{"formula": "Y2Ir3Ge", "sg": "R-3m, no. 166", "xc": "r²SCAN", "electronic density of states at the Fermi level N(EF) [per eV per atom]": 0.59}
{"formula": "Ag2Zn2TeO6", "sg": "C2/m, no. 12", "xc": "PBEsol", "remark": "without LO-TO splitting", "highest phonon wavenumber at q = 0 (without LO–TO splitting) [1/cm]": 642}
{"formula": "BaRh2P2", "sg": "I4/mmm, no. 139", "xc": "r²SCAN", "ωp [eV]": 4.22, "Fermi velocity vF (rms) [×10⁵ m/s]": 4.65, "bulk resistivity × electron mean free path [×10⁻¹⁶ Ω m²]": 13.7, "minimum plasma frequency [eV]": 3.61, "maximum plasma energy ħω_p [eV]": 4.50, "ρλ product along the best axis [×10⁻¹⁶ Ω m²]": 12.2}
{"formula": "ZnTiO3", "sg": "Cmc21", "xc": "r²SCAN", "optical permittivity ε_opt": 5.49, "ionic dielectric constant": 117, "refractive index n": 2.34, "n_max − n_min": 0.157, "sub-gap reflectivity R": 0.161, "optical polarizability [Å³ per formula unit]": 7.54}
{"formula": "KNbS4", "sg": "C2/c, no. 15", "xc": "r²SCAN+rVV10", "E_hull [meV atom⁻¹]": 62, "cohesive energy [eV/atom]": 4.37, "mass per unit volume [g/cm3]": 2.76}
{"formula": "MgCrO4", "sg": "P3121", "xc": "HSE06", "theoretical bandgap [eV]": 4.39}
{"formula": "SrCaSiGeN2", "sg": "Pm, no. 6", "xc": "N12", "DOS within ~0.4 eV of EF [states/eV per atom]": 0.190}
{"formula": "Fe9ZnGe2", "sg": "I4/mmm", "xc": "r²SCAN", "shear modulus [GPa]": 45}
{"formula": "CsTmS2", "sg": "R-3m, no. 166", "case": "Pr substitutional on Tm (PrTm), under the most favorable growth conditions for the defect", "xc": "r²SCAN+rVV10 with HSE06 band edges", "formation energy (charge 0, Fermi level at VBM) [eV]": 0.15}
{"formula": "Y2PdPt", "sg": "Pmc21", "xc": "r²SCAN", "interband contribution to ε2 at 3 eV": 11, "interband contribution to ε2 at 5 eV": 7.3}
{"formula": "C24H22O12P4Rb2", "sg": "P-1, no. 2", "xc": "r²SCAN+rVV10", "⟨q_Bader⟩(Rb) [e]": 0.91, "⟨q_Bader⟩(H) [e]": 0.23, "⟨q_Bader⟩(C) [e]": -0.15, "⟨q_Bader⟩(P) [e]": 3.68, "⟨q_Bader⟩(O) [e]": -1.51}
{"formula": "ordered Hf0.5Zr0.5Au2", "sg": "P4/mmm, no. 123", "xc": "r²SCAN", "interband contribution to ε2 at 0.5 eV": 30, "interband contribution to ε2 at 0.75 eV": 27, "interband contribution to ε2 at 1 eV": 25, "interband contribution to ε2 at 1.25 eV": 22, "interband contribution to ε2 at 1.5 eV": 18, "interband contribution to ε2 at 2 eV": 18}